Computed values

Hf5Ti5Ge6 [Amm2]
functional: r²SCAN
plasma frequency: 2.47 eV
square root of the mean-square Fermi velocity: 3.04 ×10⁵ m/s
ρ$_{0λ}$ product: 25.7 ×10⁻¹⁶ Ω m²
lowest plasma frequency ω$_{p}$: 2.23 eV
ω$_{p}$,max: 2.91 eV
electrical resistivity times electron mean free path (ρ·λ) for transport along the best axis: 18.4 ×10⁻¹⁶ Ω m²

Hf-Pd-Ga compound HfPd$_{2}$Ga$_{2}$ [Pmmn, #59]
functional: r²SCAN
plasma frequency: 3.86 eV
square root of the mean-square Fermi velocity: 4.72 ×10⁵ m/s
ρ$_{0λ}$ product: 16.4 ×10⁻¹⁶ Ω m²
lowest plasma frequency ω$_{p}$: 2.38 eV
ω$_{p}$,max: 4.96 eV
electrical resistivity times electron mean free path (ρ·λ) for transport along the best axis: 10.2 ×10⁻¹⁶ Ω m²

Y-Pd-In compound YPd$_{4}$In [F$\bar{4}$3m, #216]
functional: r²SCAN
plasma frequency: 3.59 eV
square root of the mean-square Fermi velocity: 4.33 ×10⁵ m/s
ρ$_{0λ}$ product: 17.9 ×10⁻¹⁶ Ω m²

Y-Co-Cu compound Y$_{4}$CoCu$_{3}$ [Pmm2, #25]
functional: r²SCAN
plasma frequency: 3.11 eV
square root of the mean-square Fermi velocity: 3.40 ×10⁵ m/s
ρ$_{0λ}$ product: 19.1 ×10⁻¹⁶ Ω m²
lowest plasma frequency ω$_{p}$: 2.21 eV
ω$_{p}$,max: 3.59 eV
electrical resistivity times electron mean free path (ρ·λ) for transport along the best axis: 14.1 ×10⁻¹⁶ Ω m²

ordered Zr$_{0.6}$Ti$_{0.4}$ [C2/c, #15]
functional: r²SCAN
plasma frequency: 2.44 eV
square root of the mean-square Fermi velocity: 2.38 ×10⁵ m/s
ρ$_{0λ}$ product: 21.8 ×10⁻¹⁶ Ω m²
lowest plasma frequency ω$_{p}$: 2.28 eV
ω$_{p}$,max: 2.68 eV
electrical resistivity times electron mean free path (ρ·λ) for transport along the best axis: 18.2 ×10⁻¹⁶ Ω m²

MgRhTeO$_{6}$ [P$\bar{3}$1c, #163]
functional: r²SCAN
plasma frequency: 1.23 eV
square root of the mean-square Fermi velocity: 1.37 ×10⁵ m/s
ρ$_{0λ}$ product: 48.5 ×10⁻¹⁶ Ω m²
lowest plasma frequency ω$_{p}$: 0.80 eV
ω$_{p}$,max: 1.39 eV
electrical resistivity times electron mean free path (ρ·λ) for transport along the best axis: 39.8 ×10⁻¹⁶ Ω m²

Sr2Pd [Pnma]
functional: r²SCAN
plasma frequency: 2.16 eV
square root of the mean-square Fermi velocity: 3.95 ×10⁵ m/s
ρ$_{0λ}$ product: 43.5 ×10⁻¹⁶ Ω m²
lowest plasma frequency ω$_{p}$: 2.01 eV
ω$_{p}$,max: 2.34 eV
electrical resistivity times electron mean free path (ρ·λ) for transport along the best axis: 37.8 ×10⁻¹⁶ Ω m²

Ta-Nb-Au compound TaNb$_{2}$Au [P4mm, #99]
functional: r²SCAN
plasma frequency: 4.96 eV
square root of the mean-square Fermi velocity: 4.54 ×10⁵ m/s
ρ$_{0λ}$ product: 9.57 ×10⁻¹⁶ Ω m²
lowest plasma frequency ω$_{p}$: 4.83 eV
ω$_{p}$,max: 5.22 eV
electrical resistivity times electron mean free path (ρ·λ) for transport along the best axis: 9.07 ×10⁻¹⁶ Ω m²

Cu-Zn compound Cu$_{4}$Zn [C2/m, #12]
functional: r²SCAN
plasma frequency: 8.83 eV
square root of the mean-square Fermi velocity: 11.2 ×10⁵ m/s
ρ$_{0λ}$ product: 7.26 ×10⁻¹⁶ Ω m²
lowest plasma frequency ω$_{p}$: 8.59 eV
ω$_{p}$,max: 9.12 eV
electrical resistivity times electron mean free path (ρ·λ) for transport along the best axis: 6.92 ×10⁻¹⁶ Ω m²

Ca-Pd-Ga compound Ca$_{2}$Pd$_{4}$Ga$_{3}$ [Cmce, #64]
functional: r²SCAN
plasma frequency: 3.63 eV
square root of the mean-square Fermi velocity: 4.87 ×10⁵ m/s
ρ$_{0λ}$ product: 19.6 ×10⁻¹⁶ Ω m²
lowest plasma frequency ω$_{p}$: 3.26 eV
ω$_{p}$,max: 3.86 eV
electrical resistivity times electron mean free path (ρ·λ) for transport along the best axis: 17.1 ×10⁻¹⁶ Ω m²

EuCoSiN [P4/nmm, #129]
functional: r²SCAN
plasma frequency: 1.84 eV
square root of the mean-square Fermi velocity: 1.62 ×10⁵ m/s
ρ$_{0λ}$ product: 27.2 ×10⁻¹⁶ Ω m²
lowest plasma frequency ω$_{p}$: 1.22 eV
ω$_{p}$,max: 2.08 eV
electrical resistivity times electron mean free path (ρ·λ) for transport along the best axis: 20.6 ×10⁻¹⁶ Ω m²

NiPtO4 [Cmmm]
functional: r2SCAN+U
plasma frequency: 0.47 eV
square root of the mean-square Fermi velocity: 1.02 ×10⁵ m/s
ρ$_{0λ}$ product: 253 ×10⁻¹⁶ Ω m²
lowest plasma frequency ω$_{p}$: 0.23 eV
ω$_{p}$,max: 0.70 eV
electrical resistivity times electron mean free path (ρ·λ) for transport along the best axis: 127 ×10⁻¹⁶ Ω m²